Simulation summary

Meep, on r²SCAN with the gap of HSE06 run on HfTiTa4O8N4 [P21] finished: metalens zone efficiency at 532 nm = 67 %
HSE06 with spin–orbit coupling run on TiPb3O5 [P2_1, monoclinic], holes finished: (PF/τ)_max (300 K) = 4.4 ×10¹⁰ W/(m K² s), (PF/τ)_max (600 K) = 10 ×10¹⁰ W/(m K² s), (PF/τ)_max (900 K) = 14 ×10¹⁰ W/(m K² s)
mBEEF run on PdZr2Si2 [Immm, orthorhombic] finished: DOS near EF (about ±0.2 eV) = 0.575 states/eV per atom
MACE-MPA-0 (machine-learned potential) run on AuSbO2 [P63/mmc] finished: atomic volume = 17.7 Å³/atom
r2SCAN run on HfMg14Ca [P-6m2, hexagonal] finished: optical reflectivity R at 450 nm = 79 %, optical reflectivity R at 550 nm = 80 %, optical reflectivity R at 633 nm = 78 %, optical reflectivity R at 650 nm = 78 %
r2SCAN run on Ti3MgSr4O12 [Im-3m, cubic] finished: minimum titanium–oxygen bond distance d_min = 1.90 angstrom, minimum magnesium–oxygen bond distance d_min = 2.03 angstrom, minimum strontium–oxygen bond distance d_min = 2.78 angstrom
r2SCAN run on Sr2CuPd3P4 [P-4m2], +1.5% biaxial strain in the (001) plane finished: strain along the (001) plane normal = -1.495 %
LDA run on Y2Ni2Te [P-6m2] finished: ΔEf = -0.82 eV/atom
r2SCAN run on ZrNb2Al2 [P4/mbm] finished: ⟨ε2^inter⟩ (800–2500 nm) = 22
r2SCAN run on InPdY [P-62m, hexagonal], spin polarization neglected finished: atomic volume = 21.8 Å³/atom
SOGGA run on AlCu3Ni3Ir [R3m, rhombohedral] finished: DOS near EF (about ±0.2 eV) = 0.838 states/eV per atom
r2SCAN run on β-beryllium hydroxide, T = 300 K finished: κ-weighted median phonon speed = 4.0 km s⁻¹
r2SCAN run on full-Heusler InHfPd2 finished: atomic volume = 17.5 Å³/atom
HSE06 run on hafnium disulfide [R-3m, rhombohedral], Nb_Hf finished: transition level ε(0/+1) measured from the VBM = 1.02 eV, transition level ε(0/+1) measured down from the CBM = 0.76 eV, transition level ε(-1/0) measured from the VBM = 1.57 eV, transition level ε(-1/0) measured down from the CBM = 0.20 eV
r²SCAN+rVV10 run on Bi2MgCaSr [Cmc2_1, orthorhombic] finished: upper limit of the phonon spectrum = 272 cm⁻¹, highest LO phonon frequency at Γ = 256 cm⁻¹, average phonon frequency = 121 cm⁻¹, ΘD from the first moment of the phonon DOS = 232 K, max. phononic bandgap width = 0 cm⁻¹, ZPVE = 22.5 meV/atom
r2SCAN run on L10 NiCo finished: per cent change in a-axis length for a unit-cell volume change of 1 per cent = 0.33, % change in c per 1% change in cell volume = 0.35